Simulation summary

1. N4 Ti3 V1 in Pm-3m, cubic: DFT-r2SCAN unit cell volume 75.12 Å³, number of formula units Z 1, volume per atom 9.390 Å³
2. Mn1 Mo2 V3 in Cmmm, orthorhombic: DFT-r2SCAN unit cell volume 334.3 Å³, number of atoms in the cell 24, volume per atom 13.93 Å³